First-principles data

rhombohedral YRu$_{2}$NiGa$_{4}$ [R$\bar{3}$m, rhombohedral] (fixed YCo$_{2}$NiGa$_{4}$ cell) was studied in r²SCAN+rVV10, where its DOS near E$_{F}$ (about ±0.2 eV) equals 0.448 states/eV per atom.

TiVS2Se2 [P-3m1] was studied in r²SCAN+D3(BJ)+SOC, where its DOS near E$_{F}$ (about ±0.2 eV) equals 0.340 states/eV per atom, its maximum local spin moment equals 1.276 μB and its max. abs. orbital moment on a single atom equals 0.022 μB.

orthorhombic Cu$_{2}$PbSe$_{2}$Te [Imm2, orthorhombic] (fixed Cu$_{2}$GeSe$_{2}$Te cell) was studied in DFT (r2SCAN), where its DOS near E$_{F}$ (about ±0.2 eV) equals 0.409 states/eV per atom.

rhombohedral Ca$_{4}$S$_{3}$ [R$\bar{3}$m, rhombohedral] was studied in DFT (LDA), where its DOS near E$_{F}$ (about ±0.2 eV) equals 0.251 states/eV per atom.